Simulation summary

When Fr2KCuF6 (#225) is calculated with DFT-r2SCAN, the average Bader volume per Fr atom is 36.3 Å^3, the average Bader volume per K atom is 18.3 Å^3, the average Bader volume per Cu atom is 7.1 Å^3 and the average Bader volume per F atom is 14.6 Å^3.